DFT results

crystal & space group & method & result \\
\hline
NiTa$_4$S$_8$ & P$\bar{3}$m1 & r²SCAN+rVV10 & formation energy -1.1 eV/atom \\
LaAgAu & Pmma & r²SCAN & lightness (L*) 79; color coordinate a* 2; b* coordinate in CIELAB colour space 7; chroma (C*$_{ab}$) 7 \\
Mg$_3$Co$_2$P$_2$ & Cmcm & r²SCAN & average imaginary part of the interband relative permittivity (800–2500 nm) 20 \\
AlGa$_3$N$_4$ (010) [Cm] [wurtzite (11-20)] with a RuAl (100) [Pm$\bar{3}$m] overlayer & - & r²SCAN+rVV10 & closest atomic contact across the interface 1.98 Å; interfacial dipole -0.0166 eV \\